DFT results

r2SCAN, from the Fermi surface predicts that Mg2Zr2Ti in I4/mmm, no. 139 has a mean plasma frequency of 3.42 eV.

r2SCAN+rVV10, from the Fermi surface predicts that BiIn2Te3 in Immm, no. 71 has a mean plasma frequency of 4.22 eV.